{"compound": "molybdenum platinum silicide (MoPt₃Si₄)", "space_group": "Pnma", "method": "DFT (r2SCAN)", "elastic constant C44 [GPa]": 130, "elastic constant C55 [GPa]": 74.8, "elastic constant C66 [GPa]": 95.8}
{"compound": "C₅H₅AgO₄", "space_group": "P2₁", "method": "r2SCAN+rVV10", "elastic constant C11 [GPa]": 27.8, "elastic constant C12 [GPa]": 14.5, "elastic constant C13 [GPa]": 14.2, "elastic constant C22 [GPa]": 27.3, "elastic constant C23 [GPa]": 10.7, "elastic constant C33 [GPa]": 27.1}
{"compound": "tantalum nickel silicide (Ta₃Ni₄Si₄)", "space_group": "Immm", "method": "DFT (r2SCAN)", "elastic constant C11 [GPa]": 358, "elastic constant C12 [GPa]": 182, "elastic constant C13 [GPa]": 153, "elastic constant C22 [GPa]": 327, "elastic constant C23 [GPa]": 134, "elastic constant C33 [GPa]": 434}
{"compound": "SnGe₃S₄", "space_group": "Pm", "method": "r2SCAN+rVV10 and r2SCAN", "elastic constant C11 [GPa]": 39.8, "elastic constant C12 [GPa]": 36.7, "elastic constant C13 [GPa]": 11.5, "elastic constant C22 [GPa]": 95.2, "elastic constant C23 [GPa]": 16.6, "elastic constant C33 [GPa]": 49.2}
{"compound": "GeAsSe", "space_group": "C2/m", "method": "r2SCAN+rVV10", "elastic constant C11 [GPa]": 37.7, "elastic constant C12 [GPa]": 5.0, "elastic constant C13 [GPa]": 3.8, "elastic constant C22 [GPa]": 106, "elastic constant C23 [GPa]": 19.2, "elastic constant C33 [GPa]": 73.0}
{"compound": "strontium platinum zirconium oxide (Sr₄PtZr₃O₁₂)", "space_group": "P1̄", "method": "DFT (r2SCAN)", "elastic constant C11 [GPa]": 270, "elastic constant C12 [GPa]": 131, "elastic constant C13 [GPa]": 104, "elastic constant C22 [GPa]": 261, "elastic constant C23 [GPa]": 94.1, "elastic constant C33 [GPa]": 312}
{"compound": "GeTe", "space_group": "Pnma", "method": "r2SCAN+rVV10", "elastic constant C44 [GPa]": 38.9, "elastic constant C55 [GPa]": 9.6, "elastic constant C66 [GPa]": 10.6}
{"compound": "titanium molybdenum arsenide (TiMoAs)", "space_group": "P6̄2m", "method": "DFT (r2SCAN)", "elastic constant C11 [GPa]": 330, "elastic constant C12 [GPa]": 171, "elastic constant C13 [GPa]": 124, "elastic constant C33 [GPa]": 284, "elastic constant C44 [GPa]": 105}